Calculated properties

- CaMgSn (Pnma, no. 62): r²SCAN formation energy -0.65 eV/atom
- CaPt5 (P6/mmm): PET-OMAD-S (machine-learned potential) formation energy -0.49 eV/atom
- Mn₆BeZnC₂ (Fm3̄m, no. 225): r²SCAN formation energy -0.05 eV/atom
- RhUTe (I4/mmm, no. 139): GGA-PBE formation energy -0.46 eV/atom